Simulation summary

- La2Ag2O2SeS (P4mm): r2SCAN average longitudinal optical (LO) phonon energy 36 meV
- SrIn2P2 (R-3m): r²SCAN+rVV10 and r²SCAN average longitudinal optical (LO) phonon energy 37 meV
- Ag3PSe4 (Pmn2_1): r2SCAN average longitudinal optical (LO) phonon energy 16 meV
- Ca2MgP2 (Cmc2_1): r2SCAN average longitudinal optical (LO) phonon energy 40 meV
- Pb2Pd(SeO3)2Cl2 (P2_1/c): r2SCAN average longitudinal optical (LO) phonon energy 28 meV
- WMo2Se2S4 (P3m1): r²SCAN+rVV10 and r²SCAN average longitudinal optical (LO) phonon energy 39 meV
- BaLa2(Te3O8)(TeO3)2 (C2/c): r2SCAN average longitudinal optical (LO) phonon energy 38 meV
- Sb2Te2Se (R3m): r²SCAN+rVV10 and r²SCAN average longitudinal optical (LO) phonon energy 16 meV
- iodine dioxide (P2_1/c): r²SCAN+rVV10 and r²SCAN average longitudinal optical (LO) phonon energy 43 meV
- NaAs (P2_1/c): r2SCAN average longitudinal optical (LO) phonon energy 20 meV
- thorium oxytelluride (P4/nmm): r2SCAN average longitudinal optical (LO) phonon energy 34 meV